Simulation summary

## ZnSiP2 (#115)
DFT-r2SCAN results
remark: the crystal is unstable
decomposition energy for Zn(s) release: 0.95 eV per Zn atom